First-principles data

CsH4AlO2F4 (space group C2/c, No. 15), neutral F-site vacancy (VF) (site 1 of 2), supercell size: 24 atoms by PBEsol -> M_tot per cell 1 μB, highest spin magnetic moment among all atomic sites 0.047 μB
CuSiO3 (copper metasilicate) (space group P21/m, No. 11), Sn-for-Cu substitution (SnCu), 1-in-6 replacement by rev-vdW-DF2 (remark: not the ground state) -> M_tot per cell 3 μB, highest spin magnetic moment among all atomic sites 0.482 μB
MnCuZn6 (space group P4/mmm, No. 123), Cr-for-Mn substitution (CrMn), 1-in-4 replacement by r2SCAN (remark: doubtful) -> M_tot per cell 14.53 μB
MnFe2Al (space group I4/mmm, No. 139), Cr-for-Fe substitution (CrFe), 1-in-16 replacement by PBEsol (remark: doubtful: the moment doesn't fit the electron count, so bands are partly filled on this k-mesh) -> M_tot per cell 1.883 μB, highest spin magnetic moment among all atomic sites 2.164 μB
α-PbO2-type manganese(II) fluoride, neutral F-site vacancy (VF), supercell size: 24 atoms by LDA -> M_tot per cell 0.969 μB, highest spin magnetic moment among all atomic sites 5.175 μB
ICl (iodine monochloride) (space group Cmcm, No. 63), Te-for-I substitution (TeI), 1-in-16 replacement by optPBE-vdW -> M_tot per cell 0.999 μB, highest spin magnetic moment among all atomic sites 0.445 μB
ordered SnS1.2Se0.8, N-for-S substitution (NS) (site 2 of 3) in a sheet, 1-in-12 replacement by r2SCAN+rVV10 -> M_tot per cell 1 μB, highest spin magnetic moment among all atomic sites 0.763 μB
TiN3Cl3 (space group P-1, No. 2), O-for-Cl substitution (OCl) (site 3 of 3), 8.33% O doping by r2SCAN+D3(BJ)-ATM -> M_tot per cell 1 μB, highest spin magnetic moment among all atomic sites 0.486 μB